- Cd2OS in I-42d: SevenNet-l3i5 (machine-learned potential) formation energy -0.8 eV per atom
- monoclinic OsGe2 in C2/m: PBE formation energy -0.1 eV per atom
- tetragonal CoRhAl2 in P4/mmm: r2SCAN formation energy -0.8 eV per atom
- GeScSbTe4 in Cm: r²SCAN+rVV10 formation energy -0.5 eV per atom
- monoclinic Hf5C4Bi3 in C2/m: r2SCAN formation energy -0.8 eV per atom
- LaGaSe3 in C2/m: r²SCAN+rVV10 formation energy -1.5 eV per atom
- tetragonal UAl2Si in P4/mmm: r2SCAN formation energy -0.3 eV per atom
- hexagonal TiCuGe in P-62m: HSE06 (remark: doubtful: it includes the strain energy of another functional's geometry) formation energy -0.4 eV per atom
- YZnP in P-6m2: LDA formation energy -0.9 eV per atom
- Rb4WO5 in I4: HSE06 formation energy -1.9 eV per atom
- orthorhombic Ir4BeSi2 in Pnma: PBEsol formation energy -0.6 eV per atom
- tetragonal Na5Dy4Si4O16F in I-4: r2SCAN formation energy -3.2 eV per atom
- hexagonal Tl3NbO4 in P6_3: r2SCAN formation energy -1.7 eV per atom
- HfCuSiP in P4/nmm: r²SCAN+rVV10 formation energy -0.7 eV per atom
- orthorhombic Ir2PdZn8 in Immm: r2SCAN formation energy -0.3 eV per atom
- orthorhombic Pd5Hf in Cmmm: PBEsol formation energy -0.6 eV per atom
- hexagonal PtAl3 in P6_3/mmc: PET-OMat-S (machine-learned potential) formation energy -0.5 eV per atom
- rhombohedral BaZrF6 in R-3m: r2SCAN formation energy -4.1 eV per atom
- Nb2SnC MAX phase: HSE06+D3 formation energy -0.6 eV per atom
- LiCaZn in C2/m: r2SCAN formation energy -0.2 eV per atom
- Sr2Au3Ga6 in P-62m: r2SCAN formation energy -0.5 eV per atom
- hexagonal HfCu2 in P6/mmm: r²SCAN+rVV10 formation energy -0.1 eV per atom
- monoclinic Co4NiRh2Pt2 in C2/m: r2SCAN formation energy 0.0 eV per atom
- cubic KHgH3 in Pm-3m: LDA+SOC (remark: doubtful: it includes the strain energy of another functional's geometry) formation energy -0.1 eV per atom
- trigonal CsLaPbF6 in P31c, P3 ordering, 100% unlike pairs: PET-MAD-S 1.6 (machine-learned potential) formation energy -3.5 eV per atom
- tetragonal Ca2CoAuN in P4/mmm: r2SCAN formation energy -0.7 eV per atom
- tetragonal CeRh2B2C in I4/mmm: r2SCAN formation energy -0.7 eV per atom
- trigonal RbGaSbH in P3m1: r2SCAN formation energy -0.4 eV per atom
- tetragonal LiMoOF4 in P4/n: r²SCAN+U+rVV10 formation energy -2.7 eV per atom
- cubic Ba3Os4O12 in Im-3m: r2SCAN formation energy -1.7 eV per atom
- tetragonal W3Si4 in I4/mmm: r2SCAN formation energy -0.3 eV per atom
- CsIrS2 in R-3m: SOGGA formation energy -0.7 eV per atom